DFT results

InScTe2 (space group #166) / Boltzmann equation in the hybrid HSE06 / share of the lattice thermal conductivity that is tunnelling between modes at 300 K by the Boltzmann equation in HSE06: 9.49 % / mean width of the phonons, as a share of their frequency, in HSE06 at 300 K: 5.0 %